With r2SCAN+rVV10, we obtain for C7H5AlCl2O2 (space group #2) a bulk elastic modulus of 11 GPa.

With r2SCAN, we obtain for In2Mg5Ba (space group #71) a bulk elastic modulus of 36 GPa.

With r2SCAN, we obtain for NbTiLaGe2 (space group #119) a bulk elastic modulus of 105 GPa.

With PET-OMat-S (machine-learned potential), we obtain for Ag4Nb (space group #12) a bulk elastic modulus of 111 GPa.

With r2SCAN, we obtain for CrPd5S (space group P4/mmm) a bulk elastic modulus of 157 GPa.

With r2SCAN, we obtain for RuCo3Sb12 (space group #148) a bulk elastic modulus of 93 GPa.

Calculations on AlTaGe (space group #43) with r2SCAN yield a bulk elastic modulus of 159 GPa.

With r2SCAN, we obtain for anticotunnite Na2S a bulk elastic modulus of 31 GPa. As measured, Na2S (antifluorite, Fm-3m) has a bulk modulus of 49.4 GPa (isothermal, literature value used as model input).

Calculations on In2ZnMgF6 (space group #225) with r2SCAN yield a bulk elastic modulus of 82 GPa.

Calculations on Ta3ZrB4 (space group #25) with r2SCAN yield a bulk elastic modulus of 262 GPa.

With r2SCAN, we obtain for Gd2CBr (space group #194) a bulk elastic modulus of 72 GPa.

Calculations on PtZr6Se2 (space group #189) with r2SCAN yield a bulk elastic modulus of 131 GPa.

With r2SCAN+U, we obtain for VP2O7 (space group #2) a bulk elastic modulus of 44 GPa.

Calculations on double perovskite MoNiBa2O6 (space group #225) with MACE-MPA-0 (machine-learned potential) yield a bulk elastic modulus of 117 GPa.

With vdW-DF2, we obtain for Be2C (space group #225) a bulk elastic modulus of 194 GPa.

With r2SCAN, we obtain for MnCr5 (space group #65) a bulk elastic modulus of 72 GPa.